DFT results

Formula & Symmetry & Functional & Result \\
\hline
ordered Zr$_{0.5}$Hf$_{0.5}$O$_2$ & Cmmm & GGA-PBE & conventional cell volume 153.0 Å³; number of atoms in the cell 12 \\
Zr3HfS8 & P-4m2 & GGA-PBEsol & volume of the unit cell (12 atoms) 239.2 Å³ \\
Pd$_2$PtGa$_2$ & Cmc2$_1$ & r²SCAN & volume of the conventional unit cell 301.4 Å³; number of formula units Z 4 \\
Li$_2$Ti$_4$N$_5$ & P-3m1 & GGA-PBEsol & cell volume V (11 atoms) 98.78 Å³; volume per atom 8.980 Å³ \\
ScO & Fm-3m & r²SCAN & volume of the conventional unit cell (Z = 4) 87.76 Å³ \\
Cd$_3$SeTe$_2$ & I-4m2 & bond-order (force field) & cell volume V 380.7 Å³; number of atoms in the cell 12; volume per atom 31.73 Å³ \\
BiSb & R3m & DFT-LDA & unit cell volume (hexagonal axes) 189.8 Å³; number of formula units Z 3 \\
Cs$_4$Na$_2$ScGaF$_{12}$ & R-3m & r²SCAN & volume of the unit cell (hexagonal axes, Z = 3) 1050 Å³ \\